Calculated properties

1. Au₈Ge (space group I4/mmm): BEEF-vdW density of states within about 0.4 eV of the Fermi level 0.330 states/eV per atom
2. VTi₂CN₂ (space group I4mm), neutral vanadium-site vacancy (v_{V}), supercell size: 30 atoms: HSE density of states within about 0.4 eV of the Fermi level 0.200 states/eV per atom
3. In₄CuMg (space group I4/mcm), Mg-site Li (Li_{Mg}), 1 out of 4: HSE03 (remark: doubtful) density of states within about 0.4 eV of the Fermi level 0.298 states/eV per atom
4. Ir₄Ca₄Si₃Ge (space group R3): HSE density of states within about 0.4 eV of the Fermi level 0.467 states/eV per atom
5. Al₃Co₂RhHf₃ (space group P31m), neutral Al-site vacancy (V_{Al}), supercell size: 27 atoms: r²SCAN density of states within about 0.4 eV of the Fermi level 0.599 states/eV per atom
6. Al₄Cu₂Fe (space group I4/mmm): r2SCAN+rVV10 density of states within about 0.4 eV of the Fermi level 0.454 states/eV per atom
7. Ni₂TaMg (space group P4/mmm), Ta-site Nb (Nb_{Ta}), 1 out of 8: r²SCAN density of states within about 0.4 eV of the Fermi level 0.622 states/eV per atom
8. Al₂YLa₅C₂ (space group I4/mmm): r²SCAN density of states within about 0.4 eV of the Fermi level 0.620 states/eV per atom
9. Pd4Zn2GaSn (space group P4/mmm): GGA-PBEsol density of states within about 0.4 eV of the Fermi level 0.396 states/eV per atom
10. VCr₄Te₈ (space group P-3m1), Te-site As (As_{Te}) (4-fold site), 1 out of 16: r²SCAN density of states within about 0.4 eV of the Fermi level 0.417 states/eV per atom, spin polarisation near the Fermi level 60.66 %, net spin moment of the cell 25.68 μB, largest spin moment on one atom 3.233 μB
11. bismuth dioxide (space group I4₁/amd): MS-B86bl density of states within about 0.4 eV of the Fermi level 0.288 states/eV per atom, energy relative to the rutile structure -3.30 meV/atom
12. AlZn₃Sc₂ (space group P6₃/mmc), neutral Zn-site vacancy (V_{Zn}), supercell size: 36 atoms: vdW-DF3-opt1 density of states within about 0.4 eV of the Fermi level 0.827 states/eV per atom